DFT results

Q: What does DFT (r2SCAN) give for ordered Si1.5Ge0.5C (Cm, no. 8) (under biaxial strain of +1.5% in the (001) plane)?
A: The longest Si–neighbour distance in the first coordination sphere is 2.009 angstrom and the εzz (z normal to the (001) plane) is -0.994 %.

Task: estimate the DFT (r2SCAN) result for ordered Si0.5Ge0.25Sn0.25 (Fmm2, no. 42) (-0.5% [010] uniaxial strain).
Answer: longest Si–neighbour distance in the first coordination sphere 2.624 angstrom and strain averaged over the two transverse directions 0.126 %